Computed values

2H-niobium diselenide, (0001) biaxial strain, ε = +3% by GFN1-xTB (tight binding) → frequency of the lowest Γ-point optical mode (negative values denote imaginary frequencies) -45.04 cm^-1